DFT results

compound  space group  method  result
wurtz-stannite Li2CdGeO4  -  r2SCAN  elastic constant (C11) 183 GPa; elastic constant (C12) 73.1 GPa; elastic constant (C13) 72.8 GPa; elastic constant (C22) 102 GPa; elastic constant (C23) 40.5 GPa; elastic constant (C33) 140 GPa
Sr-Ag-Zn-Al compound Sr2Ag4Zn3Al  P-4m2  r2SCAN  elastic constant (C11) 80.7 GPa; elastic constant (C12) 38.2 GPa; elastic constant (C13) 59.6 GPa; elastic constant (C33) 66.6 GPa; elastic constant (C44) 22.1 GPa; elastic constant (C66) 11.6 GPa
CuNb(PO4)2  P21/m  r2SCAN  elastic constant (C46) 3.0 GPa
Ni4Zn  I4/m  r2SCAN  elastic constant (C11) 286 GPa; elastic constant (C12) 136 GPa; elastic constant (C13) 164 GPa; elastic constant (C33) 259 GPa; elastic constant (C44) 125 GPa; elastic constant (C66) 94.6 GPa